Calculated properties

## Ba2Mg2Al15 (space group R-3m, no. 166)
DFT (r2SCAN) results
barium 5d density of states at the Fermi energy per eV per barium atom: 0.37
aluminum 3p density of states at the Fermi energy per eV per aluminum atom: 0.27

## half-Heusler ThNiSn
DFT (r2SCAN) results
averaged Th self-IFC: 165 N/m
averaged Ni self-IFC: 63 N/m
averaged Sn self-IFC: 123 N/m

## MnNi5Al4 (space group P4/mmm, no. 123)
DFT (r2SCAN) results
unscreened free-carrier plasma energy ħω_p: 5.96 eV
lowest bare plasma energy over all polarisations: 5.56 eV
lowest-energy plasmon: 17.32 eV
plasmonic quality factor −ε1/ε2 at 633 nm: 0.17
opaque-surface solar absorptance α_sol: 39 %
visible light transmittance of a 10 nm film: 41 %

## Sr2CeBiO6 (space group P21/c)
DFT (r2SCAN) results
Bi quadrupolar coupling magnitude: 44.0 MHz
highest-frequency Bi NQR line: 6.93 MHz